Computed values

With LDA, we obtain for HgInCl (F-43m) an electron effective mass of 0.53 m0.